Simulation summary

Formula	Space group	Theory	Remark	Result	experimental value
RhNiTiGe	I-4m2	r2SCAN	-	energy above the convex hull 82 meV per atom; cohesive energy 5.30 eV/atom; Fermi-level density of states 0.15 per eV per atom; band-structure Sommerfeld coefficient γ_band 1.40 mJ/(mol K²); calculated density 8.74 g/cm3	-
CuNiMg2	P4/mmm	r2SCAN	-	energy above the convex hull 61 meV per atom; cohesive energy 3.06 eV/atom; Fermi-level density of states 0.37 per eV per atom; band-structure Sommerfeld coefficient γ_band 3.52 mJ/(mol K²); calculated density 4.91 g/cm3	-
RhNi2MgN	P4/mmm	r2SCAN	-	energy above the convex hull 114 meV per atom; cohesive energy 4.44 eV/atom; Fermi-level density of states 0.79 per eV per atom; band-structure Sommerfeld coefficient γ_band 9.35 mJ/(mol K²); calculated density 7.41 g/cm3	-
TlPdSm	P-62m	r2SCAN	4f levels left out	energy above the convex hull 0.0 meV per atom; Fermi-level density of states 0.73 per eV per atom; band-structure Sommerfeld coefficient γ_band 5.13 mJ/(mol K²); calculated density 11.15 g/cm3; heat of formation with spin-orbit effects included -0.757 eV/atom	-
Mn2YGeN	Cmcm	r2SCAN	-	energy above the convex hull 37 meV per atom; cohesive energy 4.71 eV/atom; Fermi-level density of states 0.39 per eV per atom; band-structure Sommerfeld coefficient γ_band 4.55 mJ/(mol K²); calculated density 6.31 g/cm3	-
1T-VSeS	-	r2SCAN+rVV10	-	energy above the convex hull 40 meV per atom; cohesive energy 4.52 eV/atom; Fermi-level density of states 0.31 per eV per atom; band-structure Sommerfeld coefficient γ_band 2.22 mJ/(mol K²); calculated density 4.70 g/cm3	-
α-Ta3Ge	-	r2SCAN	-	energy above the convex hull 19 meV per atom; cohesive energy 7.25 eV/atom; Fermi-level density of states 0.61 per eV per atom; band-structure Sommerfeld coefficient γ_band 5.76 mJ/(mol K²); calculated density 14.79 g/cm3; heat of formation with spin-orbit effects included -0.325 eV/atom	density = 14.83 g/cm³ (Fe3P type, X-ray density, X-ray powder diffraction)
Zn2La2Ge3	Cmcm	r2SCAN	-	energy above the convex hull 85 meV per atom; cohesive energy 3.83 eV/atom; Fermi-level density of states 0.45 per eV per atom; band-structure Sommerfeld coefficient γ_band 7.35 mJ/(mol K²); calculated density 6.82 g/cm3	-